ordered Ba0.5Sr0.5Ir (Pmc2_1) by optB88-vdW (remark: doubtful: it includes the strain energy of another functional's geometry) → energy of mixing from BaIr and SrIr in the Pnma structure 7.333 meV/atom